DFT results

Ca2LaY in P4mm
functional: WC
cell volume: 144.4 Å³
number of atoms in the cell: 4
volume per atom: 36.09 Å³

Au2ZnSnSe4 in I-42m
functional: GGA-PBEsol
unit cell volume (16 atoms): 408.7 Å³
volume per atom: 25.54 Å³

Au3Ag in Pmm2
functional: r2SCAN+rVV10+SOC
volume of the unit cell: 68.09 Å³
number of atoms in the cell: 4
volume per atom: 17.02 Å³

Cr(NH3)F3 in Aem2
functional: r2SCAN+U+rVV10
unit cell volume (32 atoms): 286.1 Å³

Al6N5As in Pm
functional: GGA-PBEsol
volume of the unit cell (Z = 1): 144.2 Å³

Sn4PbSeTe4 in Cm
functional: revPBE0
unit cell volume: 665.3 Å³
number of formula units Z: 2

BaAuBi in P63/mmc
functional: HSE
unit cell volume: 198.4 Å³
number of formula units Z: 2

ScNbSe2Te2 in P-6m2
functional: rev-vdW-DF2
cell volume (Z = 1): 154.2 Å³
volume per atom: 25.70 Å³

Ni5Pd12Zn in Cmmm
functional: r²SCAN
unit cell volume (36 atoms): 496.1 Å³

Ti3W in Cmcm
functional: GGA-PBEsol
unit cell volume (Z = 4): 256.4 Å³

CH4N2Se in P4/nmm
functional: HSE06+D3
unit-cell volume: 195.4 Å³
number of formula units Z: 2

Mg2TiO4 in C2/m
functional: GGA-PBEsol
unit cell volume: 162.0 Å³
number of formula units Z: 2

Li3LaAs2 in P-3m1
functional: GGA-PBEsol
cell volume V: 111.9 Å³
number of formula units Z: 1

Ba8Sn2P in C2/m
functional: r²SCAN
unit cell volume: 976.1 Å³
number of atoms in the cell: 22
volume per atom: 44.37 Å³

KLiSr2Cl6 in R3
functional: r2SCAN+rVV10
conventional cell volume (hexagonal axes): 866.1 Å³
number of formula units Z: 3

Hf3O5(O2) in P21/c
functional: r2SCAN+rVV10
unit-cell volume: 444.8 Å³
number of formula units Z: 4
volume per atom: 11.12 Å³

Ag2CdSnTe3S in P1
functional: r2SCAN+rVV10
unit cell volume: 246.0 Å³
number of atoms in the cell: 8

Sn6SSe3Te2 in Pmm2
functional: DFT-LDA
cell volume V: 322.5 Å³
number of atoms in the cell: 12

perovskite KMgF3 in Pm-3m
functional: GGA-PBE
unit cell volume: 66.65 Å³
number of atoms in the cell: 5
volume per atom: 13.33 Å³

PtHg2GaPb2 in R-3m
functional: GGA-PBE
unit-cell volume (hexagonal axes): 474.5 Å³
number of atoms in the cell: 18
volume per atom: 26.36 Å³

PtCo3Ge2Si2 in Amm2
functional: GGA-PBE
cell volume (Z = 2): 207.2 Å³

GaSb-I
functional: DFT-LDA
unit cell volume (Z = 4): 222.3 Å³
volume per atom: 27.78 Å³

Rb2KNaPt2C4 in Cm
functional: AM05
conventional cell volume: 485.8 Å³
number of formula units Z: 2

Au3SbS3 in R3c
functional: r²SCAN
unit cell volume (hexagonal axes): 962.6 Å³
number of formula units Z: 6
volume per atom: 22.92 Å³